Computed values

Formula & Space group & Case & Theory & Change in total magnetization of the cell upon insertion of one N atom [μ_B] \\
\hline
rhombohedral CaGdO$_2$ & R$\bar{3}$m, rhombohedral & nitrogen interstitial (N$_{i}$) & DFT-r2SCAN & 0.17 \\